formula, symmetry, theory, result
TiBiSb (titanium bismuth antimonide), #69, r2SCAN meta-GGA, 3d orbital population per Ti atom (occupied states) 3.0; normalized first moment of the occupied Ti 3d projected density of states about EF -1.65 eV; 6s orbital population per Bi atom (occupied states) 1.8; normalized first moment of the occupied Bi 6s projected density of states about EF -11.32 eV; 6p orbital population per Bi atom (occupied states) 3.3; normalized first moment of the occupied Bi 6p projected density of states about EF -3.24 eV
Ba4Rh3C5 (barium rhodium carbide), #12, r2SCAN meta-GGA, 5p orbital population per Ba atom (occupied states) 6.0; normalized first moment of the occupied Ba 5p projected density of states about EF -13.86 eV; 4d orbital population per Rh atom (occupied states) 8.4; normalized first moment of the occupied Rh 4d projected density of states about EF -2.25 eV; 2p orbital population per C atom (occupied states) 3.4; normalized first moment of the occupied C 2p projected density of states about EF -4.46 eV
P3Te2O12, #148, r2SCAN meta-GGA, 3p orbital population per P atom (occupied states) 1.0; normalized first moment of the occupied P 3p projected density of states about the VBM -6.29 eV; 5s orbital population per Te atom (occupied states) 1.5; normalized first moment of the occupied Te 5s projected density of states about the VBM -9.40 eV; 5p orbital population per Te atom (occupied states) 1.6; normalized first moment of the occupied Te 5p projected density of states about the VBM -7.41 eV
Ta-Ru-Rh compound Ta3Ru2Rh, #123, r2SCAN meta-GGA, 5d orbital population per Ta atom (occupied states) 3.8; normalized first moment of the occupied Ta 5d projected density of states about EF -3.13 eV; 4d orbital population per Ru atom (occupied states) 7.3; normalized first moment of the occupied Ru 4d projected density of states about EF -3.35 eV; 4d orbital population per Rh atom (occupied states) 8.2; normalized first moment of the occupied Rh 4d projected density of states about EF -3.20 eV
Pr-Os compound Pr3Os, #62, r2SCAN meta-GGA, 5d orbital population per Pr atom (occupied states) 2.2; normalized first moment of the occupied Pr 5d projected density of states about EF -1.60 eV; 5d orbital population per Os atom (occupied states) 7.1; normalized first moment of the occupied Os 5d projected density of states about EF -1.96 eV
Sr2ZnBiAs, P21/m, r2SCAN+rVV10, 4s orbital population per As atom (occupied states) 1.8; normalized first moment of the occupied As 4s projected density of states about the VBM -10.33 eV; 4p orbital population per As atom (occupied states) 4.9; normalized first moment of the occupied As 4p projected density of states about the VBM -1.90 eV
LaAg6Sn6, Immm, r2SCAN meta-GGA, 5d orbital population per La atom (occupied states) 2.4; normalized first moment of the occupied La 5d projected density of states about EF -2.62 eV; 4f orbital population per La atom (occupied states) 0.2; normalized first moment of the occupied La 4f projected density of states about EF -1.34 eV; 4d orbital population per Ag atom (occupied states) 9.8; normalized first moment of the occupied Ag 4d projected density of states about EF -5.36 eV
Sc-Co-Sn compound Sc5Co2Sn, #140, r2SCAN meta-GGA, 3d orbital population per Sc atom (occupied states) 1.8; normalized first moment of the occupied Sc 3d projected density of states about EF -1.62 eV; 3d orbital population per Co atom (occupied states) 7.9; normalized first moment of the occupied Co 3d projected density of states about EF -2.03 eV; 5s orbital population per Sn atom (occupied states) 1.4; normalized first moment of the occupied Sn 5s projected density of states about EF -7.85 eV
BaAl2Ge2O8, #15, r2SCAN meta-GGA, 4p orbital population per Ge atom (occupied states) 1.0; normalized first moment of the occupied Ge 4p projected density of states about the VBM -3.55 eV; 2p orbital population per O atom (occupied states) 5.2; normalized first moment of the occupied O 2p projected density of states about the VBM -1.81 eV
Ba2In4GaGe3 (barium indium gallium germanide), #115, r2SCAN meta-GGA, 4s orbital population per Ga atom (occupied states) 1.3; normalized first moment of the occupied Ga 4s projected density of states about EF -5.96 eV; 4p orbital population per Ga atom (occupied states) 2.3; normalized first moment of the occupied Ga 4p projected density of states about EF -2.79 eV; 4s orbital population per Ge atom (occupied states) 1.4; normalized first moment of the occupied Ge 4s projected density of states about EF -8.54 eV
C2H8NO5P, P21/c, r2SCAN+rVV10, 2p orbital population per O atom (occupied states) 4.9; normalized first moment of the occupied O 2p projected density of states about the VBM -2.73 eV; 2p orbital population per N atom (occupied states) 4.2; normalized first moment of the occupied N 2p projected density of states about the VBM -6.61 eV
Ag4Cu3F10 (silver copper fluoride), #71, r2SCAN+U, 4d orbital population per Ag atom (occupied states) 10; normalized first moment of the occupied Ag 4d projected density of states about the VBM -1.07 eV; 3d orbital population per Cu atom (occupied states) 9.1; normalized first moment of the occupied Cu 3d projected density of states about the VBM -3.61 eV; 2p orbital population per F atom (occupied states) 5.7; normalized first moment of the occupied F 2p projected density of states about the VBM -3.88 eV
Cs5PaSe5 (cesium protactinium selenide), #5, r2SCAN+rVV10, 5p orbital population per Cs atom (occupied states) 6.0; normalized first moment of the occupied Cs 5p projected density of states about the VBM -8.33 eV; 6d orbital population per Pa atom (occupied states) 2.8; 5f orbital population per Pa atom (occupied states) 1.6; normalized first moment of the occupied Pa 5f projected density of states about the VBM -0.68 eV; 4p orbital population per Se atom (occupied states) 4.9
Hf6C5O, #12, r2SCAN meta-GGA, 5d orbital population per Hf atom (occupied states) 2.6; normalized first moment of the occupied Hf 5d projected density of states about EF -4.25 eV; 2p orbital population per C atom (occupied states) 3.4; normalized first moment of the occupied C 2p projected density of states about EF -3.56 eV; 2p orbital population per O atom (occupied states) 4.9; normalized first moment of the occupied O 2p projected density of states about EF -6.70 eV
ScNb2Pt9, P4/mmm, r2SCAN meta-GGA, 3d orbital population per Sc atom (occupied states) 1.8; normalized first moment of the occupied Sc 3d projected density of states about EF -3.93 eV; 4d orbital population per Nb atom (occupied states) 4.1; normalized first moment of the occupied Nb 4d projected density of states about EF -4.30 eV; 5d orbital population per Pt atom (occupied states) 8.9; normalized first moment of the occupied Pt 5d projected density of states about EF -4.34 eV
V6Si5, Ibam, r2SCAN meta-GGA, 3d orbital population per V atom (occupied states) 4.1; normalized first moment of the occupied V 3d projected density of states about EF -2.08 eV; 3p orbital population per Si atom (occupied states) 3.0; normalized first moment of the occupied Si 3p projected density of states about EF -4.02 eV
TlPuS2 (thallium plutonium sulfide), #166, r2SCAN+rVV10, 3p orbital population per S atom (occupied states) 4.5; normalized first moment of the occupied S 3p projected density of states about the VBM -3.25 eV
CaAgVO4 (calcium silver vanadium oxide), #62, r2SCAN meta-GGA, 4d orbital population per Ag atom (occupied states) 9.9; normalized first moment of the occupied Ag 4d projected density of states about the VBM -1.84 eV; 3d orbital population per V atom (occupied states) 3.0; normalized first moment of the occupied V 3d projected density of states about the VBM -4.13 eV; 2p orbital population per O atom (occupied states) 5.0; normalized first moment of the occupied O 2p projected density of states about the VBM -3.12 eV
Sr2Rh5Ge4 (strontium rhodium germanide), #69, r2SCAN meta-GGA, 4d orbital population per Rh atom (occupied states) 8.5; normalized first moment of the occupied Rh 4d projected density of states about EF -2.78 eV; 4s orbital population per Ge atom (occupied states) 1.5; normalized first moment of the occupied Ge 4s projected density of states about EF -9.41 eV; 4p orbital population per Ge atom (occupied states) 2.8; normalized first moment of the occupied Ge 4p projected density of states about EF -3.76 eV
LaCu3Co4O12, Im-3, r2SCAN+U, 5d orbital population per La atom (occupied states) 1.2; normalized first moment of the occupied La 5d projected density of states about the VBM -3.48 eV; 4f orbital population per La atom (occupied states) 0.2; normalized first moment of the occupied La 4f projected density of states about the VBM -2.16 eV; 3d orbital population per Cu atom (occupied states) 9.1; normalized first moment of the occupied Cu 3d projected density of states about the VBM -3.97 eV
Rb2MoO4, C2/m, r2SCAN meta-GGA, 4p orbital population per Rb atom (occupied states) 6.0; normalized first moment of the occupied Rb 4p projected density of states about the VBM -8.33 eV; 4d orbital population per Mo atom (occupied states) 3.5; normalized first moment of the occupied Mo 4d projected density of states about the VBM -2.99 eV; 2p orbital population per O atom (occupied states) 4.9; normalized first moment of the occupied O 2p projected density of states about the VBM -1.31 eV
Rb2NaGaAs2 (rubidium sodium gallium arsenide), #72, r2SCAN+rVV10, 4p orbital population per Rb atom (occupied states) 6.0; normalized first moment of the occupied Rb 4p projected density of states about the VBM -11.98 eV; 4s orbital population per Ga atom (occupied states) 1.1; normalized first moment of the occupied Ga 4s projected density of states about the VBM -6.15 eV; 4p orbital population per Ga atom (occupied states) 1.9; 4s orbital population per As atom (occupied states) 1.6
C7H5FN2S, P21/c, r2SCAN+rVV10, 3p orbital population per S atom (occupied states) 3.9; normalized first moment of the occupied S 3p projected density of states about the VBM -3.86 eV; 2p orbital population per F atom (occupied states) 5.3; normalized first moment of the occupied F 2p projected density of states about the VBM -6.30 eV
CaTi4Te8, R-3m, r2SCAN+rVV10, 3d orbital population per Ti atom (occupied states) 2.8; normalized first moment of the occupied Ti 3d projected density of states about EF -2.32 eV; 5s orbital population per Te atom (occupied states) 1.8; normalized first moment of the occupied Te 5s projected density of states about EF -11.37 eV; 5p orbital population per Te atom (occupied states) 4.6; normalized first moment of the occupied Te 5p projected density of states about EF -2.98 eV